First-principles data

We ran r2SCAN on ScHfZn₄ (space group Pmmm) and found that its magnitude of e²qQ/h at the Hf site is 2240 MHz and its highest Hf NQR frequency is 480 MHz.
We ran r²SCAN+rVV10 on Rb₂ReI₄Br₂ (space group C2/m) and found that its magnitude of e²qQ/h at the Re site is 284 MHz, its highest Re NQR frequency is 83.3 MHz, its EFG tensor eigenvalue Vzz for Br is 32.1 ×10²¹ V/m², its quadrupole asymmetry parameter for bromine is 0.02, its magnitude of e²qQ/h at the Br site is 240 MHz and its highest Br NQR frequency is 120 MHz.
When Sc₃GaAl (space group Cmcm) is calculated with r2SCAN, the magnitude of e²qQ/h at the Al site is 1.69 MHz and the highest Al NQR frequency is 0.507 MHz.
We ran r2SCAN on Ca3Au2In3 (space group P-62m) and found that its magnitude of e²qQ/h at the In site is 177 MHz and its highest In NQR frequency is 27.4 MHz.
When SrLaGa4 (space group Immm) is calculated with r2SCAN, the magnitude of e²qQ/h at the La site is 18.8 MHz, the highest La NQR frequency is 4.03 MHz, the EFG tensor eigenvalue Vzz for Ga is 2.29 ×10²¹ V/m², the quadrupole asymmetry parameter for gallium is 0.26, the magnitude of e²qQ/h at the Ga site is 9.47 MHz and the highest Ga NQR frequency is 4.79 MHz.
When Ca3S2Cl2 (space group C2/m) is calculated with r²SCAN+rVV10, the magnitude of e²qQ/h at the Cl site is 3.90 MHz and the highest Cl NQR frequency is 1.95 MHz.
We ran r2SCAN on Sc₂NiZn (space group P4/mmm) and found that its magnitude of e²qQ/h at the Ni site is 1.55 MHz, its highest Ni NQR frequency is 0.776 MHz, its EFG tensor eigenvalue Vzz for Zn is 0.16 ×10²¹ V/m², its quadrupole asymmetry parameter for zinc is 0.00, its magnitude of e²qQ/h at the Zn site is 0.463 MHz and its highest Zn NQR frequency is 0.139 MHz.
We ran r2SCAN on ZrMnSn (space group P63/mmc) and found that its magnitude of e²qQ/h at the Mn site is 32.9 MHz, its highest Mn NQR frequency is 9.86 MHz, its EFG tensor eigenvalue Vzz for Sn is 10.9 ×10²¹ V/m² and its quadrupole asymmetry parameter for tin is 0.00.